{"formula": "Ba2SrY2Cu2PtO10", "sg": "C2/m, no. 12", "xc": "r²SCAN", "conduction-band effective mass [m_e]": 18.00}